Calculations on AgLuTe2 (P3m1) (carriers: holes) with PBEsol, with the gap widened to HSE06's yield a high-frequency dielectric constant with the band gap corrected to the HSE06 value of 8.9 and a static dielectric constant ε_0 with a scissor correction to the HSE06 gap of 18.0.